Computed values

- rhombohedral F₃Ga, temperature: 300 K: r²SCAN κ_lat 12 W m⁻¹ K⁻¹, lattice thermal conductivity κ_pure of isotopically pure material 12 W m⁻¹ K⁻¹, lattice thermal conductivity of a polycrystal with 100 nm grains 8.4 W m⁻¹ K⁻¹, lattice component of thermal diffusivity 4.0 mm²/s, CV/V 2.92 MJ/(m³ K), heat-capacity-weighted relative anharmonic linewidth (% of phonon frequency) 1.9